{"formula": "CaLa2O4", "sg": "#62", "xc": "hybrid DFT (HSE06)", "high-frequency dielectric constant ε_∞": 3.98, "refr. index": 2.00, "double refraction": 0.064, "optical reflectivity at photon energies below E_g": 0.110, "electronic polarizability α_e [Å³ per formula unit]": 13.2}
{"formula": "Sr2NiNbO6", "sg": "I4/m", "xc": "DFT (r2SCAN)", "bulk modulus [GPa]": 166}
{"formula": "cubic yttrium oxide", "sg": "#206", "case": "complex of hafnium at the yttrium position and an yttrium vacancy", "xc": "hybrid DFT (HSE06)", "remark": "the host may rearrange around Hf_Y–v_Y(+2); the host may rearrange around v_Y(+2); a lower state of v_Y(+2) may be missing", "binding energy of the complex (positive means attraction) for Fermi level at the host's own trapped hole's level [eV]": -0.44}
{"formula": "zircon-type scandium phosphate", "case": "chlorine at the oxygen position", "xc": "r²SCAN with HSE06 band edges", "transition level (1+/1-) above E_v [eV]": 4.40, "transition level (1+/1-) below E_c [eV]": 2.30}
{"formula": "Tl2BaTe2", "sg": "#166", "xc": "rev-vdW-DF2", "ρ [g/cm^3]": 6.86, "energy relative to competing phases [meV atom⁻¹]": 15}
{"formula": "Pd2AuGa", "sg": "#123", "xc": "DFT (r2SCAN)", "reflectance at a wavelength of 450 nm [%]": 51, "reflectance at a wavelength of 550 nm [%]": 57, "reflectance at a wavelength of 633 nm [%]": 62, "reflectance at a wavelength of 650 nm [%]": 64}
{"formula": "CoPtTaO6", "sg": "#102", "xc": "r²SCAN+U", "formation energy from the elements [eV per atom]": -1.78}
{"formula": "CdInAlTe4", "sg": "#82", "xc": "HISS+SOC", "V/N [Å3/atom]": 34.4}
{"formula": "non-crystalline aluminum-magnesium-oxygen (28.6 at.% Al, 14.3 at.% Mg and 57.1 at.% O)", "case": "carbon at the oxygen position", "xc": "hybrid DFT (HSE06)", "remark": "this method failed its lab check; a learned potential made the glass", "standard deviation over sites of the 0/-2 transition level above the valence band edge [eV]": 0.37}
{"formula": "Y2AlGe6", "sg": "#12", "xc": "DFT (r2SCAN)", "DOS(E_F) [per eV per atom]": 0.26}
{"formula": "Be2GeSiAs4", "sg": "I-4", "case": "Al on Si's site, in the growth that favours it most", "xc": "r²SCAN with HSE06 band edges", "defect formation enthalpy with the Fermi energy at midgap [eV]": 0.05}
{"formula": "orthorhombic tungsten diphosphide", "xc": "PBEsol + spin-orbit coupling", "plasma frequency [eV]": 2.3, "RMS Fermi speed [×10⁶ m/s]": 0.38, "total DOS at the Fermi level (both spins) [per eV per atom]": 0.20, "electron-phonon coupling strength": 0.21, "electron–phonon transport coupling constant λ_tr": 0.19, "phonon energy at 50% of the integrated transport EPC strength λ_tr [meV]": 31}
{"formula": "Cu3MoS4", "sg": "#215", "xc": "DFT (r2SCAN)", "copper phonon band centre [cm^-1]": 122, "molybdenum phonon band centre [cm^-1]": 206, "sulfur phonon band centre [cm^-1]": 257}
{"formula": "ZnNiP", "sg": "I4/mmm", "xc": "r²SCAN+rVV10", "formation energy from the elements [eV per atom]": -0.36}
{"formula": "Sr2NiCu", "sg": "R3m", "xc": "DFT (PBEsol)", "remark": "without LO-TO splitting", "ω_max(Γ) [cm^-1]": 211}
{"formula": "Tl4GeS4", "sg": "#9", "xc": "r²SCAN+rVV10", "formation energy from the elements [eV per atom]": -0.50}
{"formula": "Sr6Ga5N", "sg": "#167", "case": "(10-14) facet, Sr-terminated, with Sr and 2 Ga beneath", "xc": "DFT (r2SCAN)", "electron work function [eV]": 2.71}
{"formula": "C14H6K2O18Tb2", "sg": "P-1", "case": "N on O's site, site 2i at 0.48 0.93 0.21, in equilibrium with the phases into which the crystal would decompose", "xc": "r²SCAN+rVV10 with HSE06 band edges", "remark": "further charges may be stable", "defect formation enthalpy with the Fermi energy at midgap [eV]": 2.20}
{"formula": "zinc-blende aluminum arsenide", "sg": "#216", "case": "complex of beryllium at the aluminum position and carbon at the arsenic position", "xc": "hybrid DFT (HSE06)", "binding energy of the complex (positive means attraction) for Fermi energy at mid-gap [eV]": -0.79, "binding energy of the complex (positive means attraction) for Fermi energy at the conduction band edge [eV]": -0.79}
{"formula": "Na5At4Cl", "sg": "#139", "xc": "r²SCAN+rVV10", "V/N [Å3/atom]": 33.4}
{"formula": "trirutile LiFe2F6", "sg": "#102", "xc": "r²SCAN+U", "average Li Bader charge [e]": 0.92, "average Fe Bader charge [e]": 1.88, "average F Bader charge [e]": -0.78}
{"formula": "brannerite-type MgV2O6", "sg": "C2/m", "xc": "r²SCAN+rVV10", "elastic stiffness constant C46 [GPa]": -24.7}
{"formula": "CeAg2Si2", "sg": "#139", "xc": "DFT (r2SCAN)", "unscreened plasma frequency [eV]": 3.54, "RMS Fermi velocity [×10⁵ m/s]": 5.87, "ρ·λ [×10⁻¹⁶ Ω m²]": 23.6, "ω_p,min [eV]": 3.32, "highest plasma frequency ω_p in any direction [eV]": 3.65, "product of resistivity and electron mean free path along the most favourable axis [×10⁻¹⁶ Ω m²]": 23.1}
{"formula": "FeNiIr2", "sg": "#119", "xc": "DFT (r2SCAN)", "J_s [T]": 0.90, "degree of spin polarisation at the Fermi energy [%]": 5}